* Nb14RhGa (Cmmm, orthorhombic): DFT-r2SCAN energy above the convex hull 43 meV atom⁻¹, energy of cohesion 6.26 eV atom⁻¹, DOS at the Fermi level 0.87 per eV per atom, band-structure Sommerfeld coefficient γ_band 32.8 mJ/(mol K²), volumetric mass density 8.72 g/cc
* Ba2CaAu3Sn4 (P-4m2, tetragonal): DFT-r2SCAN energy above the convex hull 107 meV atom⁻¹, energy of cohesion 3.59 eV atom⁻¹, DOS at the Fermi level 0.43 per eV per atom, band-structure Sommerfeld coefficient γ_band 10.0 mJ/(mol K²), volumetric mass density 8.13 g/cc, SOC-corrected formation energy -0.654 eV atom⁻¹